| Crystal | Symmetry | System | Functional | Remark | Result |
|---|---|---|---|---|---|
| Sr₂YAg₅S₆ | C2/m | Sr antisite on the Y site, growth conditions giving the lowest defect formation energy | r²SCAN with HSE06 band edges | - | formation energy (charge 0, Fermi level at VBM) 0.88 eV; formation energy (charge -1, Fermi level at VBM) 0.94 eV |
| HfTiMnNiSi2 | P31m | (2-1-12) surface | r²SCAN+rVV10 | - | E_surf 2.28 J m-2 |
| Cd₅(SH)₂S₃BrCl | Pmn2₁ | (010) face | r²SCAN+rVV10 | edges about 2.0 eV higher on a face of like energy | surface ionization potential (semilocal DFT) 7.73 eV; surface χ (semilocal DFT) 6.09 eV |
| InGeTe₃ | P-31m | evaluated at temperature T = 300 K | r²SCAN+rVV10 | - | 3rd-order/2nd-order force ratio in percent for thermal displacements with classical statistics 19; Γ_4ph as a percentage of Γ_total for heat-carrying phonons 7; percentage of κ_lat carried by phonon coherences 6 |
| CuScSnS₄ | Imma | - | DFT-r2SCAN | - | atomic volume 20.4 A^3/atom |
| Heusler Rh₂MnGe | Fm-3m | - | DFT-r2SCAN | - | absorption cross section per unit volume of a small sphere in water from 400 to 700 nm 14 μm²/μm³; absorption cross section per unit volume of a small sphere in water from 700 to 1350 nm 7.0 μm²/μm³ |
| Ta4Ir | I4/m | (110) surface, 10.1 Å film | vdW-DF2 | - | mean density of states in a window of roughly ±0.2 eV centred on EF 1.131 states/eV per atom |
| mitrofanovite Pt3Te4 | R-3m | B substituting for Te (site 2 of 2), 1 in 16 | DFT-r2SCAN | - | mean density of states in a window of roughly ±0.4 eV centred on EF 0.336 states/eV per atom |
| Ag2Cu3F10 | C2/m | - | DFT-HSE06 | - | calculated band-gap energy 0.00 eV |
| MnPdNi₂ | C2/m | - | DFT-r2SCAN | - | atomic volume 12.5 A^3/atom |
| La₂Sb₂O₇ | P1 | - | r²SCAN shifted to the HSE06 gap | - | RI at 589 nm (vibration direction 31° from b) 2.07; refractive index n for 589 nm light polarised at 26° to the c axis 2.11; 589 nm refractive index along an indicatrix axis inclined at 29° to a 2.12 |
| SrMnSeO₆ | P312 | - | r²SCAN+U | - | vibrational free energy at 50 K 76 meV/atom; vibrational free energy at 100 K 75 meV/atom; vibrational free energy at 200 K 68 meV/atom; vibrational free energy at 298 K 54 meV/atom; vibrational free energy at 600 K -22 meV/atom; vibrational free energy at 1000 K -178 meV/atom |
| FrHBr₂ | C2/c | - | r²SCAN+rVV10 shifted to the HSE06 gap | - | long-wavelength refractive index 1.65; optical dielectric constant 2.72; n at 589 nm 1.68; long-wavelength birefringence 0.128; birefringence at 589 nm 0.141; Abbe number Vd 34 |
| Mg₃TaO₅ | P1 | - | DFT-r2SCAN | - | density 5.98 g/cm³; energy above the convex hull of competing phases 53 meV/atom; cohesive energy (E_coh) 5.97 eV per atom |
| paraelectric hexagonal YMnO₃ | - | - | r²SCAN+U | - | stiffness matrix element C11 249 GPa; stiffness matrix element C12 121 GPa; stiffness matrix element C13 133 GPa; stiffness matrix element C33 270 GPa; stiffness matrix element C44 106 GPa |
| Sr₂TaN₃ | C2/c | evaluated at temperature T = 300 K | DFT-r2SCAN | - | median mean free path of heat carriers 18 nm; median vg (heat carriers) 2.2 km s⁻¹; median phonon lifetime (heat-carrying modes) 7.3 ps |
| EuNiH₃ | Pm-3m | - | DFT-r2SCAN | - | ε2^inter(0.5 eV) 43; ε2^inter(0.75 eV) 15; ε2^inter(1 eV) 1.5; ε2^inter(1.25 eV) 1.0; ε2^inter(1.5 eV) 2.3; ε2^inter(2 eV) 5.0 |
| CaZnSn4 | Immm | - | DFT-PBEsol | - | mean density of states in a window of roughly ±0.2 eV centred on EF 0.425 states/eV per atom |
| ordered CdSe₀.₅Te₀.₅ | I-42d | - | PET-OMat-S (machine-learned potential) | - | min. optical phonon freq. at Γ (imag. as negative) 38.58 cm^-1 |
| Co₇ZnB₄ | Amm2 | - | DFT-r2SCAN | - | bulk modulus 250 GPa |
| WMn₄Al | F-43m | - | DFT-r2SCAN | - | slope of ln(magnetic moment) vs. ln(volume) 2.65; incompressibility K 163 GPa |
| La5YO9 | P3m1 | - | r²SCAN+rVV10 | doubtful | hole eff. mass (directional harmonic avg.) 2.487 mₑ |
| Mg₂RhIrO₈ | Cmmm | - | DFT-r2SCAN | - | occupation n_4d per Rh atom 6.6; band center ε_4d − EF of occupied Rh states -3.89 eV; occupation n_5d per Ir atom 6.0; band center ε_5d − EF of occupied Ir states -5.33 eV; occupation n_2p per O atom 4.9; band center ε_2p − EF of occupied O states -3.21 eV |
| Sc₃Ir₂ | P-3m1 | - | DFT-r2SCAN | - | Fermi-level density of states 0.68 per eV per atom |
| BaMg₂MnH₈ | P4₂/mmc | - | DFT-r2SCAN | - | effective mass of electrons in the (001) plane 2.0 mₑ; electron effective mass along c 3.5 mₑ |
| BaLaAgTe₂S | Cmcm | (011) face, Ag termination above Te | r²SCAN+rVV10 | - | energy of occupied surface states above the valence band maximum 0.35 eV; mean in-plane tensile surface stress 0.6 N/m |
| Na₃Tl₃CoF₈ | R-3m | - | r²SCAN+U | - | shortest Co–F distance 2.07 Å; shortest Na–F distance 2.30 Å; shortest Tl–F distance 2.74 Å |
| TaSe₃ | P2₁/m | Y at the Ta position (site 2 of 2), sublattice concentration 1/8 | DFT-r2SCAN | doubtful: it includes the strain energy of another functional's geometry | substitutional energy -1.33 eV |
| In₆Ga₂Bi | C2/m | - | DFT-r2SCAN | - | Fermi-level DOS projected onto In 5s orbitals (per eV per In atom) 0.12; Fermi-level DOS projected onto In 5p orbitals (per eV per In atom) 0.27; Fermi-level DOS projected onto Ga 4s orbitals (per eV per Ga atom) 0.091; Fermi-level DOS projected onto Ga 4p orbitals (per eV per Ga atom) 0.30; Fermi-level DOS projected onto Bi 6s orbitals (per eV per Bi atom) 0.033; Fermi-level DOS projected onto Bi 6p orbitals (per eV per Bi atom) 0.46 |
| Li₈As₂Po | Immm | - | DFT-r2SCAN | - | electron band mass 0.38 mₑ |
| C6H8O6 | P21 | - | r²SCAN+rVV10 | - | rate of change of the band gap with pressure -22.2 meV/GPa; calculated band-gap deformation potential dE_g/d ln V 0.49 eV; calculated direct band gap deformation potential ∂Eg,dir/∂ln V 0.34 eV; incompressibility K 22.2 GPa |
| Na(110) on Al-ended Ta2AlC(0001) (211 MAX structure) | - | - | r²SCAN+rVV10 | - | work of interfacial separation per unit area 1.14 J m-2; Wad (capped at 2γ_metal) 0.53 J m-2; contact angle 0 °; vertical distance across the interface 2.68 Å |